{"compound": "Au1 La1 Si3", "space_group": "No. 10", "method": "r²SCAN", "imaginary part of the dielectric constant due to interband transitions at 0.5 eV": 60, "imaginary part of the dielectric constant due to interband transitions at 0.75 eV": 40, "imaginary part of the dielectric constant due to interband transitions at 1 eV": 29, "imaginary part of the dielectric constant due to interband transitions at 1.25 eV": 25, "imaginary part of the dielectric constant due to interband transitions at 1.5 eV": 21, "imaginary part of the dielectric constant due to interband transitions at 2 eV": 22}
{"compound": "Al3 Cu2 Ni1 Sc1 Y2", "space_group": "No. 38", "method": "r²SCAN", "imaginary part of the dielectric constant due to interband transitions at 3 eV": 12, "imaginary part of the dielectric constant due to interband transitions at 5 eV": 7.2}
{"compound": "Mo2 Rh1 Ta6", "space_group": "No. 12", "method": "r²SCAN", "imaginary part of the dielectric constant due to interband transitions at 3 eV": 20, "imaginary part of the dielectric constant due to interband transitions at 5 eV": 13}
{"compound": "Al2 Pt8 Zn1", "space_group": "No. 12", "method": "r²SCAN", "imaginary part of the dielectric constant due to interband transitions at 0.5 eV": 85, "imaginary part of the dielectric constant due to interband transitions at 0.75 eV": 57, "imaginary part of the dielectric constant due to interband transitions at 1 eV": 44, "imaginary part of the dielectric constant due to interband transitions at 1.25 eV": 42, "imaginary part of the dielectric constant due to interband transitions at 1.5 eV": 35, "imaginary part of the dielectric constant due to interband transitions at 2 eV": 25}
{"compound": "RhAg3Zn4", "space_group": "P4/mmm", "method": "r²SCAN", "imaginary part of the dielectric constant due to interband transitions at 3 eV": 8.0, "imaginary part of the dielectric constant due to interband transitions at 5 eV": 5.6}
{"compound": "Ba1 In1 Ir1 Zn2", "space_group": "No. 123", "method": "r²SCAN", "imaginary part of the dielectric constant due to interband transitions at 0.5 eV": 2.2, "imaginary part of the dielectric constant due to interband transitions at 0.75 eV": 1.9, "imaginary part of the dielectric constant due to interband transitions at 1 eV": 2.9, "imaginary part of the dielectric constant due to interband transitions at 1.25 eV": 5.7, "imaginary part of the dielectric constant due to interband transitions at 1.5 eV": 6.8, "imaginary part of the dielectric constant due to interband transitions at 2 eV": 9.3}
{"compound": "Bi1 Gd1 Pt1", "space_group": "No. 216", "method": "r2SCAN+rVV10", "imaginary part of the dielectric constant due to interband transitions at 0.5 eV": 11, "imaginary part of the dielectric constant due to interband transitions at 0.75 eV": 11, "imaginary part of the dielectric constant due to interband transitions at 1 eV": 11, "imaginary part of the dielectric constant due to interband transitions at 1.25 eV": 11, "imaginary part of the dielectric constant due to interband transitions at 1.5 eV": 14, "imaginary part of the dielectric constant due to interband transitions at 2 eV": 19}
{"compound": "Y2HfAg", "space_group": "P4/mmm", "method": "r²SCAN", "imaginary part of the dielectric constant due to interband transitions at 3 eV": 9.8, "imaginary part of the dielectric constant due to interband transitions at 5 eV": 4.2}
{"compound": "Nb12 Sb3 Ta1", "space_group": "No. 47", "method": "r²SCAN", "imaginary part of the dielectric constant due to interband transitions at 0.5 eV": 110, "imaginary part of the dielectric constant due to interband transitions at 0.75 eV": 79, "imaginary part of the dielectric constant due to interband transitions at 1 eV": 59, "imaginary part of the dielectric constant due to interband transitions at 1.25 eV": 48, "imaginary part of the dielectric constant due to interband transitions at 1.5 eV": 40, "imaginary part of the dielectric constant due to interband transitions at 2 eV": 27}
{"compound": "Au1 Ba1 Mg1 Zn2", "space_group": "No. 44", "method": "r²SCAN", "imaginary part of the dielectric constant due to interband transitions at 3 eV": 7.8, "imaginary part of the dielectric constant due to interband transitions at 5 eV": 4.0}
{"compound": "Al3 Pd2 Pt1 Zr3", "space_group": "No. 189", "method": "r²SCAN", "imaginary part of the dielectric constant due to interband transitions at 0.5 eV": 21, "imaginary part of the dielectric constant due to interband transitions at 0.75 eV": 31, "imaginary part of the dielectric constant due to interband transitions at 1 eV": 28, "imaginary part of the dielectric constant due to interband transitions at 1.25 eV": 30, "imaginary part of the dielectric constant due to interband transitions at 1.5 eV": 31, "imaginary part of the dielectric constant due to interband transitions at 2 eV": 26}
{"compound": "HfPdGa2", "space_group": "P4/mmm", "method": "r²SCAN", "imaginary part of the dielectric constant due to interband transitions at 3 eV": 15, "imaginary part of the dielectric constant due to interband transitions at 5 eV": 9.9}
{"compound": "Cr3 Mn2 V3", "space_group": "No. 47", "method": "r²SCAN", "imaginary part of the dielectric constant due to interband transitions at 0.5 eV": 37, "imaginary part of the dielectric constant due to interband transitions at 0.75 eV": 33, "imaginary part of the dielectric constant due to interband transitions at 1 eV": 26, "imaginary part of the dielectric constant due to interband transitions at 1.25 eV": 23, "imaginary part of the dielectric constant due to interband transitions at 1.5 eV": 22, "imaginary part of the dielectric constant due to interband transitions at 2 eV": 22}
{"compound": "Sb2 Sc1 Zr1", "space_group": "No. 141", "method": "r2SCAN+rVV10", "imaginary part of the dielectric constant due to interband transitions at 0.5 eV": 33, "imaginary part of the dielectric constant due to interband transitions at 0.75 eV": 15, "imaginary part of the dielectric constant due to interband transitions at 1 eV": 11, "imaginary part of the dielectric constant due to interband transitions at 1.25 eV": 10, "imaginary part of the dielectric constant due to interband transitions at 1.5 eV": 11, "imaginary part of the dielectric constant due to interband transitions at 2 eV": 13}